Computed values

Q: What does r2SCANh give for monoclinic Y4GeO8 (C2/m)?
A: The calculated Eg is 4.32 eV.

Task: estimate the r2SCAN+rVV10 result for orthorhombic BaAu2SnS4 (C2221).
Answer: hull distance 0.0 meV per atom, cohesion energy 4.09 eV per atom, mass density 6.40 g/cm³ and formation enthalpy with spin-orbit coupling -0.881 eV per atom
When it is measured, the density is 6.34 g/cm³ (orthorhombic, calculated from lattice parameters).

Q: What does r²SCAN give for orthorhombic Ti6Pd5Sb (Cmmm)?
A: The Ti-projected spin moment magnitude from a calculation with spin-orbit coupling is 0.72 Bohr magnetons.

Q: What does HSEsol give for substitutional Mg on the Ge site (4-fold site) in monoclinic CaGe2O5 (25% Mg)?
A: The calculated largest gap near EF is 2.236 eV, the calculated energy of the lowest unoccupied state relative to the highest occupied state is 1.008 eV, the M_tot per cell is 2 Bohr magnetons and the max. atomic spin moment ms is 0.638 Bohr magnetons.

Task: estimate the r²SCAN result for NbRhSi (Pnma).
Answer: vib. free energy (50 K) 45 meV per atom, vib. free energy (100 K) 43 meV per atom, vib. free energy (200 K) 31 meV per atom, vib. free energy (298 K) 9 meV per atom, vib. free energy (600 K) -97 meV per atom and vib. free energy (1000 K) -297 meV per atom

Task: estimate the r²SCAN result for orthorhombic NaPtPb2 (Cmcm).
Answer: imaginary part of the dielectric constant due to interband transitions at 3 eV 11 and imaginary part of the dielectric constant due to interband transitions at 5 eV 6.6

Task: estimate the r2SCAN+rVV10 result for monoclinic K2C6O4Br2·2H2O (P21/c).
Answer: electron effective mass along the a axis 9.7 m₀

Task: estimate the r²SCAN result for tetragonal Ba2SrMoO6 (I4/m).
Answer: hull distance 0.0 meV per atom, cohesion energy 5.72 eV per atom and mass density 5.85 g/cm³

Q: What does r2SCAN+rVV10 give for tetragonal Sr4SnTe5 (I4) (at 300 K)?
A: The a-axis lattice thermal conductivity of a single 100 nm grain is 2.1 W/(m·K), the lattice thermal conductivity along the b axis within a single 100 nm grain is 2.1 W/(m·K) and the lattice thermal conductivity along the c axis within a single 100 nm grain is 2.7 W/(m·K).

Task: estimate the r2SCAN+U shifted to the HSE06 gap result for CuCoMnO4 (P4122).
Answer: calculated blueshift of the absorption onset from the bandgap 0.30 eV, direct absorption edge (α = 10 μm⁻¹) 1.39 eV, absorption coefficient at 589 nm from direct transitions 57 per μm and η_max of an ideal 0.5 μm thick solar cell (direct transitions only) 23.8 %

Q: What does r2SCAN+rVV10 give for SnBiAs2 (R-3m)?
A: The spectral width of the indefinite-permittivity range is 0.00 eV and the mean imaginary dielectric constant ε₂ due to interband transitions at wavelengths of 800 to 2500 nm is 73.

Q: What does r2SCAN shifted to the HSE06 gap give for Rb3AgCr2O8 (P-3m1)?
A: The n(0) is 1.96, the ion-clamped dielectric constant is 3.83, the index of refraction at 589 nm is 2.03, the optical anisotropy Δn in the long-wavelength limit is 0.005, the birefringence at 589 nm is 0.003 and the V-number is 17.

Task: estimate the r2SCAN+rVV10 result for orthorhombic Fr3H2F (Immm).
Answer: hull distance 3 meV per atom, mass density 6.18 g/cm³ and formation enthalpy with spin-orbit coupling -1.096 eV per atom

Q: What does r²SCAN give for cubic SrAu4Sn (F-43m)?
A: The reflectivity (450 nm) is 51 %, the reflectivity (550 nm) is 64 %, the reflectivity (633 nm) is 55 % and the reflectivity (650 nm) is 51 %.

Task: estimate the r2SCAN+rVV10 result for monoclinic IrV5Te12 (Cm).
Answer: average net Bader charge per Ir atom -0.43 e, average net Bader charge per V atom 1.14 e and average net Bader charge per Te atom -0.44 e

Task: estimate the r²SCAN result for rhombohedral Rb2USb3O12 (R-3m).
Answer: heat of formation -1.97 eV per atom